Computed values

r²SCAN run on white tin (Sn) finished: colour CIELAB (L*) = 94, colour CIELAB (a*) = -1, colour CIELAB (b*) = -1, colour CIELAB (C*) = 1
r²SCAN run on LaYIrGe2 (C2/m, monoclinic) finished: colour CIELAB (L*) = 72, colour CIELAB (a*) = 2, colour CIELAB (b*) = 2, colour CIELAB (C*) = 3
r²SCAN run on ScPdGa2 (Pnma, orthorhombic) finished: colour CIELAB (L*) = 80, colour CIELAB (a*) = -2, colour CIELAB (b*) = 3, colour CIELAB (C*) = 3
r²SCAN run on ZrPt7Si2 (I4/mmm, tetragonal) finished: colour CIELAB (L*) = 81, colour CIELAB (a*) = -4, colour CIELAB (b*) = 3, colour CIELAB (C*) = 5
r²SCAN run on Sc5PtZn4 (P4/mmm) finished: colour CIELAB (L*) = 74, colour CIELAB (a*) = 0.00, colour CIELAB (b*) = 6, colour CIELAB (C*) = 6
r²SCAN run on CoAlSi (F-43m) finished: colour CIELAB (L*) = 80, colour CIELAB (a*) = 2, colour CIELAB (b*) = 14, colour CIELAB (C*) = 14
r²SCAN run on Ca2Pd12P7 (P-3) finished: colour CIELAB (L*) = 77, colour CIELAB (a*) = -1, colour CIELAB (b*) = 10, colour CIELAB (C*) = 10
r²SCAN run on cubic Laves phase GdMg2 finished: colour CIELAB (L*) = 79, colour CIELAB (a*) = 3, colour CIELAB (b*) = 7, colour CIELAB (C*) = 7
r²SCAN run on Ti2MoSn (P4/mmm, tetragonal) finished: colour CIELAB (L*) = 79, colour CIELAB (a*) = 1, colour CIELAB (b*) = 4, colour CIELAB (C*) = 4
r²SCAN run on Ho2RuB6 (Pbam, orthorhombic) finished: colour CIELAB (L*) = 74, colour CIELAB (a*) = -1, colour CIELAB (b*) = 1, colour CIELAB (C*) = 2
r²SCAN run on YScNiCu (Amm2, orthorhombic) finished: colour CIELAB (L*) = 78, colour CIELAB (a*) = 1, colour CIELAB (b*) = 5, colour CIELAB (C*) = 5
r²SCAN run on Zr4BN2 (Cmcm, orthorhombic) finished: colour CIELAB (L*) = 74, colour CIELAB (a*) = 3, colour CIELAB (b*) = 2, colour CIELAB (C*) = 4
r²SCAN run on La2Ni4CuSb3 (P-4m2, tetragonal) finished: colour CIELAB (L*) = 73, colour CIELAB (a*) = -2, colour CIELAB (b*) = 5, colour CIELAB (C*) = 5
r²SCAN run on Ba2PdAu3In4 (P-4m2, tetragonal) finished: colour CIELAB (L*) = 86, colour CIELAB (a*) = 0.00, colour CIELAB (b*) = 12, colour CIELAB (C*) = 12
r2SCAN+rVV10 run on Sr3Ni2Cu2Sb4 (P-3m1) finished: colour CIELAB (L*) = 67, colour CIELAB (a*) = -2, colour CIELAB (b*) = -4, colour CIELAB (C*) = 4
r²SCAN run on Ca3Au2In4 (C2/m) finished: colour CIELAB (L*) = 83, colour CIELAB (a*) = -1, colour CIELAB (b*) = 8, colour CIELAB (C*) = 8